| Compound | Space group | Method | Real part ε1 of the complex permittivity for 633 nm light | Imaginary part of the relative permittivity at 633 nm |
|---|---|---|---|---|
| Mg3Ag12In | P4/mmm, no. 123 | r2SCAN meta-GGA | -15 | 3.0 |
| SrNi2Ge2 | P4/nmm, no. 129 | r2SCAN meta-GGA | -7.0 | 10 |
| Pd3IrTe8 | C2/m, no. 12 | r2SCAN+rVV10 | -11 | 24 |
| Pd15Sn4Bi | P4/mmm, no. 123 | r2SCAN meta-GGA | -9.7 | 34 |
| Pt3Sb2 | P-3m1, no. 164 | r2SCAN meta-GGA | -7.8 | 16 |
| SrPt5Ga3 | Cmcm, no. 63 | r2SCAN meta-GGA | -4.0 | 19 |
| Zr2CuGa2 | P4/mbm | r2SCAN meta-GGA | 2.0 | 23 |
| Y3MgAl8 | P3m1, no. 156 | r2SCAN meta-GGA | -0.71 | 29 |
| SrPd6Sn4 | P-6m2, no. 187 | r2SCAN meta-GGA | -2.6 | 14 |
| Zr2Pt2Ag | P4/mbm | r2SCAN meta-GGA | 0.90 | 15 |
| Sr3Pd8Bi | R3m, no. 160 | r2SCAN meta-GGA | -1.3 | 19 |
| Ta11Ru | Immm | r2SCAN meta-GGA | -3.0 | 18 |
| Zr6PdZn | I4/mmm, no. 139 | r2SCAN meta-GGA | -9.9 | 24 |
| Ti4ZnAl11 | P4mm | r2SCAN meta-GGA | 4.7 | 28 |
| Ce2NiN2 | I4/mmm | r2SCAN meta-GGA | 9.9 | 19 |
| Sr4PdAg3 | Pmm2, no. 25 | r2SCAN meta-GGA | -7.3 | 11 |
| Zr4Cu2C | Fd-3m, no. 227 | r2SCAN meta-GGA | -0.56 | 20 |
| La2Au4Zn3In | P-4m2, no. 115 | r2SCAN meta-GGA | -10 | 13 |
| Nb5W4Al | P4/mmm, no. 123 | r2SCAN meta-GGA | -3.9 | 29 |
| CaLaNi2 | Amm2, no. 38 | r2SCAN meta-GGA | 0.57 | 18 |
| fluorite-type LaH2 | Fm-3m, no. 225 | r2SCAN meta-GGA | 3.9 | 11 |
| Ta5Ge3B | P63/mcm, no. 193 | r2SCAN meta-GGA | 0.10 | 23 |
| SrMg5Au3 | Cmcm, no. 63 | r2SCAN meta-GGA | -15 | 12 |
| CuPt4Se8 | F-43m, no. 216 | r2SCAN meta-GGA | 11 | 13 |
| BaCuAs2 | Cmcm, no. 63 | r2SCAN meta-GGA | 3.1 | 7.9 |
| LaNi2GaSb | P4/nmm, no. 129 | r2SCAN meta-GGA | -0.50 | 12 |
| NbPdAs2 | Pnma, no. 62 | r2SCAN meta-GGA | 4.1 | 19 |
| RhPtZn2 | Fm-3m, no. 225 | r2SCAN meta-GGA | -1.7 | 21 |
| CoNiPd6 | P4/mmm, no. 123 | r2SCAN meta-GGA | -16 | 21 |
| TiSe2 | P63mc, no. 186 | r2SCAN+rVV10 | -0.74 | 8.7 |
| ScGeSe | P4/nmm, no. 129 | r2SCAN meta-GGA | 2.1 | 8.8 |
| TaNbS | P4/nmm | r2SCAN meta-GGA | -3.1 | 17 |